YMg2Au3 (P-3m1, No. 164) | DFT-r2SCAN | unit cell volume (Z = 2): 236.9 Å³
D022 VPt3 (I4/mmm) | HSEsol | unit cell volume: 115.4 Å³ | number of atoms in the cell: 8
Hf3TiS4Se4 (Pm, No. 6) | SevenNet-0+D3(BJ) (machine-learned potential) | unit cell volume: 261.7 Å³ | number of formula units Z: 1
CuAu-ordered InGaP2 | PET-MAD-S 1.6+D3(BJ) (machine-learned potential) | unit cell volume: 90.17 Å³ | number of formula units Z: 1
LaAuSi (P6_3/mmc, No. 194) | DFT-r2SCAN | unit cell volume (12 atoms): 281.0 Å³ | volume per atom: 23.42 Å³
RbKPb2Sb2 (P3m1, No. 156) | DFT-PBEsol | unit cell volume (6 atoms): 230.2 Å³
Hf2FeN (P6_3/mmc, No. 194) | DFT-r2SCAN (remark: doubtful) | unit cell volume: 116.0 Å³ | number of atoms in the cell: 8
BaRuAsO6 (P312, No. 149) | r2SCAN+rVV10 (remark: not the ground state) | unit cell volume: 127.6 Å³ | number of formula units Z: 1
KWO3 (Pn-3) | DFT-r2SCAN | unit cell volume: 850.8 Å³ | number of formula units Z: 12
CaPt2Al9 (P6/mmm, No. 191) | RPBE | unit cell volume (12 atoms): 233.4 Å³
CoBeB3 (Pmn2_1, No. 31) | DFT-r2SCAN | unit cell volume: 75.70 Å³ | number of formula units Z: 2 | volume per atom: 7.570 Å³
TaV2Ni6Mg3 (Cmmm, No. 65) | PET-OMat-S (machine-learned potential) | unit cell volume (24 atoms): 320.2 Å³ | volume per atom: 13.34 Å³
ZnGa2SiP4 (I-42m, No. 121) | r2SCAN+rVV10 | unit cell volume: 310.7 Å³ | number of formula units Z: 2
SrIn4Ge3 (P4/mmm, No. 123) | DFT (LDA) | unit cell volume: 197.1 Å³ | number of atoms in the cell: 8
In3Ga3P2As4 (P3m1, No. 156) | DFT-r2SCAN | unit cell volume: 296.3 Å³ | number of atoms in the cell: 12
WBi3 (Pmma, No. 51) | r2SCAN+rVV10 | unit cell volume: 2334 Å³ | number of formula units Z: 20